At the r2SCAN+rVV10 level, rhombohedral Sn2SrAs2 (R-3m, No. 166) shows a solar absorptance α_s (opaque) of 53 %, a luminous transmittance T_lum for a 10 nm thin film of 24 %, a spectral width of the hyperbolic regime of 0.00 eV and a ⟨ε_2^inter⟩ (800–2500 nm) of 9.3.
According to r2SCAN+rVV10, telluronevskite (Bi3TeSe2) (P-3m1) has a solar absorptance α_s (opaque) of 45 %, a luminous transmittance T_lum for a 10 nm thin film of 11 %, a spectral width of the hyperbolic regime of 0.00 eV and a ⟨ε_2^inter⟩ (800–2500 nm) of 18.
According to r²SCAN, cubic Ru7Ti4Ge6 (Im-3m, No. 229) has a solar absorptance α_s (opaque) of 41 %, a luminous transmittance T_lum for a 10 nm thin film of 15 % and a ⟨ε_2^inter⟩ (800–2500 nm) of 39.
At the r²SCAN level, trigonal NiMoP8 (P-31c, No. 163) shows a solar absorptance α_s (opaque) of 48 %, a luminous transmittance T_lum for a 10 nm thin film of 21 %, a spectral width of the hyperbolic regime of 0.00 eV and a ⟨ε_2^inter⟩ (800–2500 nm) of 28.
According to r²SCAN, hexagonal titanium(II) telluride (P-6m2, No. 187) has a solar absorptance α_s (opaque) of 52 %, a luminous transmittance T_lum for a 10 nm thin film of 28 %, a spectral width of the hyperbolic regime of 0.00 eV and a ⟨ε_2^inter⟩ (800–2500 nm) of 27.